Simulation summary

Task: estimate the r2SCAN result for Y2Cu3Al9 in C2/c.
Answer: electronic DOS at the Fermi energy 0.34 per eV per atom

Q: What does r2SCAN+U+rVV10 give for Rb4Mn3Cl10 in I4/mmm?
A: The energy above hull (E_hull) is 0.0 meV per atom and the crystal density is 3.13 g/cc.

Q: What does r2SCAN+rVV10 give for CoS6F2 in P-1?
A: The calculated band gap is 1.29 eV.

Task: estimate the r2SCAN result for CoGaSn in I4/mmm (remark: metallic, and in good metals electrons carry most of the heat).
Answer: K/G 1.86, longitudinal speed of sound 4.65 km/s, transverse speed of sound 2.60 km/s, average elastic wave velocity v_m 2.89 km/s, Debye temperature 342 K and κ_min 0.86 W/mK

Task: estimate the r2SCAN result for ScInF4 in C2/c.
Answer: energy above hull (E_hull) 16 meV per atom, cohesive energy per atom 5.10 eV atom⁻¹ and crystal density 4.04 g/cc

Task: estimate the SevenNet-0 (machine-learned potential) result for L12 Ni3Fe (uniaxial strain ε = -2% along [110]).
Answer: lowest zone-centre optic mode frequency (negative when imaginary) 189.2 cm^-1

Task: estimate the r2SCAN+rVV10 result for Ga2SbSe4 in P4/nnc.
Answer: ab-plane effective electron mass 0.75 m0 and c-axis electron effective mass 0.43 m0

Task: estimate the r2SCAN result for Ba2PdZn5 in Cmcm.
Answer: R at λ = 450 nm 59 %, R at λ = 550 nm 66 %, R at λ = 633 nm 66 % and R at λ = 650 nm 66 %

Task: estimate the r2SCAN result for Nb4BeC2 in Cmcm.
Answer: bulk modulus B_0 228 GPa

Q: What does r2SCAN give for AgMnInS3 in P1?
A: The formation energy per atom is -0.77 eV atom⁻¹.

Task: estimate the r2SCAN+rVV10 with HSE06 band edges result for Fe on In's site in InAlSb2 in I-42d.
Answer: ZPL of the conduction-band-to-defect transition (initial charge state 0) 0.82 eV, lattice reorganization energy λ (e⁻ capture, initial q = 0) 0.07 eV, free-to-bound emission peak (radiative electron capture, initial q = 0) 0.75 eV and full width at half maximum of the emission band at 300 K for electron capture at charge 0 0.14 eV

Task: estimate the the study of a defect in DD-RSH-CAM (with r2SCAN+rVV10's lattice and size correction) result for a missing N atom (V_N) in CdInAlGeN4 in Pc.
Answer: ΔE between deepest V_anion level and nearest band edge (DD-RSH-CAM) 0.87 eV

Q: What does r2SCAN+rVV10 give for Imm2 Cu2SnTe3(010) on Fd-3m Lu2Sn2O7(110)?
A: The shortest nearest-neighbor distance across the interface is 1.86 Å and the interfacial dipole is 0.06 eV.

Task: estimate the r2SCAN result for CuPuF5 in C2/c.
Answer: NN Cu–F separation 1.93 Å and NN Pu–F separation 2.21 Å

Task: estimate the r2SCAN with HSE06 band edges result for a missing O atom (V_O) in monoclinic ZrO2 (4e (0.43, 0.17, 0.66)) (remark: further charges may be stable).
Answer: (2+/1+) charge transition level above the VBM 3.55 eV, (2+/1+) charge transition level below the CBM 1.65 eV, (1+/0) charge transition level above the VBM 4.08 eV and donor ionization energy (1+/0) 1.13 eV

Task: estimate the PBEsol result for Bi2GeO5 in Cmc21 ((001)-plane biaxial strain: +1%).
Answer: lowest zone-centre optic mode frequency (negative when imaginary) 55.88 cm^-1, average high-frequency dielectric constant 5.406 and long-wavelength index of refraction (isotropic average) 2.325